formula, symmetry, system, theory, remark, CBM effective mass [m_e]
triclinic MoBrCl3, P-1, -, r²SCAN+U+rVV10, -, 4.50
triclinic C13H11CdNO7, P-1, -, r²SCAN+rVV10, -, 9.60
triclinic C16H14N2O, P-1, -, r²SCAN+rVV10, -, 4.30
monoclinic ordered Cs0.5K1.5AuBi, Pm, -, AM05, -, 0.25
ZnCr2(SeO3)4, Pc, -, r²SCAN+U, -, 1.50
BaPt4P6, C2/c, -, r2SCAN meta-GGA, -, 0.30
tetragonal WZnCa2O6, I4/m, -, DFT (PBEsol), doubtful, 2.29
tetragonal CrSmO4, I4_122, -, r²SCAN+U, -, 4.10
orthorhombic Mo2Ba4Na2O11, Amm2, -, r2SCAN meta-GGA, -, 2.30
ScGaAl2O6, C2/c, -, r2SCAN meta-GGA, -, 0.49
cubic perovskite CsCdF3, Pm-3m, -, r2SCAN meta-GGA, -, 0.43
beta-Li3TaO4, C2/c, "+2% uniaxial strain along [001], other dimensions held", DFT (PBEsol), -, 1.56
trigonal AlIn2P2As, P3m1, -, LDA+SOC, -, 0.06
SnTi2S6, C2/m, -, revTPSS, -, 0.69
orthorhombic POBr3, Aem2, -, MS1, -, 1.45
tetragonal Bi3Ba5O, I4/mcm, -, r²SCAN+rVV10, -, 1.60